{"formula": "amorphous La59Si41 oxide", "xc": "r2SCAN+rVV10", "remark": "a learned potential made the glass", "mean Born charge (La) [e]": 4.05, "mean Born charge (O) [e]": -2.16, "mean Born charge (Si) [e]": 3.14}
{"formula": "ZnCu3F8", "sg": "P1, #1", "xc": "DFT-r2SCAN", "elastic constant (C11) [GPa]": 85.1, "elastic constant (C12) [GPa]": 16.7, "elastic constant (C13) [GPa]": 62.9, "elastic constant (C22) [GPa]": 86.9, "elastic constant (C23) [GPa]": 33.4, "elastic constant (C33) [GPa]": 108}
{"formula": "CrAlGeO6", "sg": "P4_2nm, #102", "xc": "r2SCAN+U", "quadrupole coupling size (Cr) [MHz]": 29.5, "highest NQR line (Cr) [MHz]": 15.0, "field gradient Vzz (Ge) [×10²¹ V/m²]": -1.67, "field gradient's asymmetry (Ge)": 0.36, "quadrupole coupling size (Ge) [MHz]": 7.90, "highest NQR line (Ge) [MHz]": 1.30}
{"formula": "GaInAu3Sb", "sg": "P2_1/m, #11", "xc": "DFT-r2SCAN", "mean Bader basin volume (Au) [Å³]": 22.7, "mean Bader basin volume (In) [Å³]": 18.8, "mean Bader basin volume (Ga) [Å³]": 14.2, "mean Bader basin volume (Sb) [Å³]": 22.6}
{"formula": "FeLa2RaS5", "sg": "I4/mcm, #140", "xc": "DFT-r2SCAN", "electron effective mass [electron masses]": 5.60}
{"formula": "ZrRb2CsCl8", "sg": "P2/m, #10", "xc": "r2SCAN+rVV10", "electron effective mass [electron masses]": 0.41}
{"formula": "Zn3Pt", "sg": "I4/mmm, #139", "xc": "DFT-PBEsol", "formation energy [eV per atom]": -0.40}
{"formula": "Mg3CaC8", "sg": "Immm, #71", "xc": "AM05", "hole mass (harmonic mean over directions) [m_e]": 1.378}
{"formula": "ordered AgGa0.5Al0.5Se2", "sg": "I-4, #82", "case": "(102)-oriented surface, Se termination above Ag2GaAlSe2, from the bulk band edges", "xc": "r2SCAN+rVV10", "surface ionization energy [eV]": 5.85}
{"formula": "ScLa2Ca", "sg": "P4/mmm, #123", "xc": "DFT-r2SCAN", "reflectance (450 nm) [%]": 57, "reflectance (550 nm) [%]": 59, "reflectance (633 nm) [%]": 63, "reflectance (650 nm) [%]": 62}
{"formula": "Bi2HgBaK2", "sg": "Pmc2_1, #26", "xc": "r2SCAN+rVV10", "volume [Å³ per atom]": 36.9}
{"formula": "cubic NiAl(110) on top of cubic SrTiO3(110)", "xc": "r2SCAN+rVV10", "remark": "this method failed a lab check: work of separation", "work of separation [J/m²]": 1.34}
{"formula": "PaInAg2I8", "sg": "P-1, #2", "xc": "r2SCAN+rVV10", "energy above hull [meV/atom]": 55, "cohesive energy [eV/atom]": 2.96, "density [g/cm³]": 5.44, "formation energy with spin-orbit coupling [eV/atom]": -0.664}
{"formula": "FeSi-type AlPd", "case": "neutral Pd-site vacancy, at the Pd-rich extreme", "xc": "DFT-r2SCAN", "formation energy [eV]": 2.41}
{"formula": "SrSnSeS", "sg": "Pmm2", "xc": "r2SCAN with spin–orbit coupling", "remark": "The undoped crystal's own electrons and holes change the coefficient by 10 μV/K or more up to 10¹⁸ per cm³ at 600 K and up to 10¹⁹ at 900 K, and the second set's often at heavier doping and lower temperature too. Those values hang on the gap, and on giving electrons and holes the same relaxation time. r2SCAN usually makes a gap too narrow. HSE06 gives these bands a gap of 0.47 eV", "undoped carriers of each sign (300 K) [per cm³]": 6.3e+15, "undoped carriers of each sign (600 K) [per cm³]": 4.7e+17, "undoped carriers of each sign (900 K) [per cm³]": 2.9e+18}
{"formula": "TmSiO", "sg": "R-3m, #166", "case": "(01-15)-oriented surface", "xc": "DFT-r2SCAN", "surface energy [J/m²]": 1.18}
{"formula": "ordered Pd2Sb0.5As0.5", "sg": "Cmc2_1, #36", "xc": "DFT-r2SCAN", "interband ε2 (0.5 eV)": 93, "interband ε2 (0.75 eV)": 63, "interband ε2 (1 eV)": 43, "interband ε2 (1.25 eV)": 36, "interband ε2 (1.5 eV)": 30, "interband ε2 (2 eV)": 18}
{"formula": "HfSiO4", "sg": "I41/amd", "case": "interstitial P, in the growth that favours it most", "xc": "r2SCAN with HSE06 band edges", "remark": "further charges may be stable", "formation energy with Fermi level at valence band top (charge -2) [eV]": 17.36, "formation energy with Fermi level at valence band top (charge -3) [eV]": 22.08}
{"formula": "AuSrGe", "sg": "Pmmm, #47", "xc": "DFT-r2SCAN", "states at the Fermi level [per eV per atom]": 0.45}
{"formula": "Al16Pd7Mg6", "sg": "Fm-3m, #225", "xc": "DFT-r2SCAN", "mean Bader charge (Mg) [e]": 1.48, "mean Bader charge (Pd) [e]": -3.89, "mean Bader charge (Al) [e]": 1.15}
{"formula": "C6H6CaCl2N2O", "sg": "Pc, #7", "case": "holes in the valence band", "xc": "r2SCAN with spin–orbit coupling", "remark": "The holes are so heavy that they may hop rather than move in bands, which the calculation assumes", "Seebeck coefficient at 300 K (doping 1e+18 per cm³) [μV/K]": 740, "Seebeck coefficient at 300 K (doping 1e+19 per cm³) [μV/K]": 541, "Seebeck coefficient at 300 K (doping 1e+20 per cm³) [μV/K]": 343, "Seebeck coefficient at 300 K (doping 1e+21 per cm³) [μV/K]": 148}
{"formula": "Ag6Se2ClF", "sg": "R3", "xc": "DFT-r2SCAN", "nearest neighbours (Ag–F) [Å]": 2.49, "nearest neighbours (Ag–Se) [Å]": 2.60, "nearest neighbours (Ag–Cl) [Å]": 2.80}
{"formula": "GaMg2AgS4", "sg": "I-42m, #121", "case": "for T = 600 K", "xc": "DFT-r2SCAN", "cubic forces at classical thermal displacements percent of harmonic": 30, "four phonon percent of heat carrying phonons scattering": 34, "tunnelling percent of conductivity": 15}
{"formula": "A15 V3Si", "sg": "Pm-3n, #223", "xc": "DFT-r2SCAN", "shear modulus [GPa]": 86}
{"formula": "AuPtY", "sg": "Cmcm, #63", "xc": "DFT-r2SCAN", "permittivity at 633 nm (ε1)": 4.3, "permittivity at 633 nm (ε2)": 13}
{"formula": "NiCo2Ti6", "sg": "Fmmm, #69", "xc": "DFT-r2SCAN", "resistivity times mean free path along worst axis [×10⁻¹⁶ Ω m²]": 15.0, "spin polarisation of current [%]": 39}
{"formula": "Rb2TiP2O8", "sg": "P-3, #147", "xc": "r2SCAN shifted to the HSE06 gap", "refractive index at 589 nm (across c)": 1.74, "refractive index at 589 nm (along c)": 1.71}
{"formula": "HfLi2I6", "sg": "R-3, #148", "xc": "r2SCAN+rVV10", "quadrupole coupling size (Hf) [MHz]": 96.1, "highest NQR line (Hf) [MHz]": 20.6, "field gradient Vzz (I) [×10²¹ V/m²]": 20.1, "field gradient's asymmetry (I)": 0.04, "quadrupole coupling size (I) [MHz]": 334, "highest NQR line (I) [MHz]": 100}
{"formula": "AgCe2Li3Se6", "sg": "C2/m, #12", "xc": "DFT-r2SCAN", "electron density of states mass [m_e]": 27, "effective density of conduction states at 300 K [per cm³]": 3.5e+21, "distance to the next conduction band [eV]": 0.00, "hole mass [m_e]": 1.6, "hole density of states mass [m_e]": 3.0, "effective density of valence states at 300 K [per cm³]": 1.3e+20}
{"formula": "ordered In0.8Ga0.2P0.2As0.8", "sg": "R3m, #160", "case": "(0001) plane strained biaxially by +4.5%", "xc": "DFT-PBEsol", "energy relative to the unstrained cell [meV/atom]": 37.54, "mean in-plane stress, positive in tension [GPa]": 4.718}
{"formula": "La4SbTe2", "sg": "I-42d", "case": "wavelength: 633, thickness: 10", "xc": "DFT-PBEsol", "least plasma energy over polarisations [eV]": 1.56, "ratio of the second-greatest to the greatest of the three principal plasma energies": 1, "width of the clear window above the lowest plasmon [eV]": 0.00, "reflectance at 633 nm [%]": 28, "plasmonic quality −ε1/ε2 at 633 nm": 0.06, "lightness L*": 59}
{"formula": "Pb2SrO2Se", "sg": "P2_1/m, #11", "case": "for T = 300 K", "xc": "DFT-r2SCAN", "cubic forces at classical thermal displacements percent of harmonic": 20, "four phonon percent of heat carrying phonons scattering": 13, "tunnelling percent of conductivity": 11}